Rb2KVF6 (rubidium potassium vanadium fluoride) in P21/c
functional: r2SCAN+U
remark: the magnetic order is undecided
magnetization M: 0.20 μB/atom

CaInGa intermetallic in P63mc
functional: DFT (r2SCAN)
planar-surface α_s: 41 %
negative of the ratio of the real to the imaginary part of the permittivity at 300 nm: 0.76
reflectance (300 nm): 59 %
visible light transmission (VLT) at 10 nm film thickness: 9 %